GGA-PBEsol gives ordered Sn₀.₅Ge₀.₅Se₀.₁₂₅S₀.₁₂₅Te₀.₇₅ (space group P1̄) (remark: doubtful: the cell and its end members may not have kept one structure) an alloy formation enthalpy from the C2/m parent compounds Sn₂Ge₂SeTe₃ and Sn₂Ge₂STe₃ of 0.578 meV per atom.